Calculated properties

r2SCAN+rVV10 run on SrS2 (001) covered by KCl (100) finished: interfacial work of separation = 0.230 J m⁻², shortest interatomic distance across the interface = 3.25 Å, interfacial dipole = -0.301 eV
r2SCAN+rVV10 run on Ca4P2O (001) covered by NaScO2 (10-14) finished: interfacial work of separation = 0.724 J m⁻², shortest interatomic distance across the interface = 2.31 Å, interfacial dipole = -0.927 eV
r2SCAN+rVV10 run on Ba2ZrO4 (001) covered by MgGeAs2 (001) finished: interfacial work of separation = 1.06 J m⁻², shortest interatomic distance across the interface = 1.92 Å, interfacial dipole = 3.55 eV
r2SCAN+rVV10 run on hexagonal MoTe2 (0001) covered by ZnO (10-10) finished: interfacial work of separation = 0.538 J m⁻², shortest interatomic distance across the interface = 3.02 Å, interfacial dipole = 0.512 eV
r2SCAN+rVV10 run on CaWO4 (001) covered by Cu (100), fit 2 (remark: this method failed a lab check: work of separation) finished: interfacial work of separation = 0.601 J m⁻²
r2SCAN+rVV10 run on Pmn21 WTe2(001) on Pm-3m PbTiO3(110) (remark: this method failed a lab check: work of separation) finished: interfacial work of separation = 0.373 J m⁻²
r2SCAN+rVV10 run on C2/m MgV2O6(001) on Pm-3m SrTiO3(110) finished: interfacial work of separation = 0.957 J m⁻², shortest interatomic distance across the interface = 1.87 Å, interfacial dipole = 0.626 eV
r2SCAN+rVV10 run on CuSe2 (001) covered by TaS2 (0001), fit 3 finished: interfacial work of separation = 0.351 J m⁻², shortest interatomic distance across the interface = 2.43 Å, contact potential Vc = 0.866 eV